DFT results

Cd2MnSnO6 (R3) by r2SCAN → conventional cell volume (hexagonal axes, 30 atoms) 362.7 Å³
Cu (Fm-3m) by PBEsol → conventional cell volume 45.37 Å³, number of atoms in the cell 4
W2CuPt (Pmmm) by PBEsol → conventional cell volume 57.49 Å³, number of atoms in the cell 4, volume per atom 14.37 Å³
Cs2KSrPb2Po(CO3)2F3 (P3m1) by r2SCAN → conventional cell volume (Z = 1) 377.3 Å³